Computed values

AcCoAsO6 in C2
functional: r²SCAN+U
conventional cell volume: 226.6 Å³
number of atoms in the cell: 18

C20H4F10O6 in P21/c
functional: r²SCAN+rVV10
unit cell volume (80 atoms): 932.0 Å³
volume per atom: 11.65 Å³

AlSb
functional: r2SCAN
volume of the conventional unit cell (8 atoms): 235.7 Å³

PbCdSnS3 in P3m1
functional: LDA
unit cell volume: 133.4 Å³
number of formula units Z: 1